DFT results

BiNdBa<sub>2</sub>O<sub>6</sub> [C2/m], (100) surface, outermost layer 2 O, subsurface NdBi, from the bulk band edges by HSE06 (remark: 4f levels left out) => surface electron affinity (EA) 2.52 eV
LaOS [Cmce], holes by HSE06 + spin-orbit coupling => thermoelectric power (TEP) at 300 K with doping of 1e+18 per cubic centimetre 553 μV K⁻¹, thermoelectric power (TEP) at 300 K with doping of 1e+19 per cubic centimetre 355 μV K⁻¹, thermoelectric power (TEP) at 300 K with doping of 1e+20 per cubic centimetre 159 μV K⁻¹, thermoelectric power (TEP) at 300 K with doping of 1e+21 per cubic centimetre 24 μV K⁻¹
TiNi6Al [P4/mmm] by r2SCAN + spin-orbit coupling => total spin magnetisation (μ₀M_spin) 0.07 T
K<sub>2</sub>HfAs<sub>2</sub>O<sub>8</sub> [P-3] by r²SCAN => EFG V<sub>zz</sub> (K) -2.41 ×10²¹ V/m², potassium electric field gradient (EFG) asymmetry parameter 0.00, absolute value of the nuclear quadrupole coupling constant of potassium 3.51 MHz, highest nuclear quadrupole resonance frequency of potassium 1.76 MHz, EFG V<sub>zz</sub> (Hf) -1.77 ×10²¹ V/m², hafnium electric field gradient (EFG) asymmetry parameter 0.00
Al<sub>9</sub>Pt<sub>3</sub>Sr<sub>2</sub> [Cmcm] by r²SCAN => ε<sub>2</sub> at 3 eV excluding the intraband (Drude) term 22, ε<sub>2</sub> at 5 eV excluding the intraband (Drude) term 6.9
Sr<sub>3</sub>Sb<sub>5</sub> [P-1] by r2SCAN+rVV10 => 5s orbital population per Sb atom (occupied states) 1.8, Sb 5s-band center vs. E<sub>F</sub> (occupied states) -9.04 eV, 5p orbital population per Sb atom (occupied states) 3.9, Sb 5p-band center vs. E<sub>F</sub> (occupied states) -2.34 eV
ordered Cs<sub>0.5</sub>Rb<sub>0.5</sub>LiZnO<sub>2</sub> [C222], -1% uniaxial deformation along [001] by MACE-MPA-0 (machine-learned potential) => atomic volume 15.3 Å3/atom
NpAgCsCl<sub>6</sub> [Imma] by r2SCAN+U => energy above hull (E<sub>hull</sub>) 78 meV atom⁻¹, density 3.55 g cm⁻³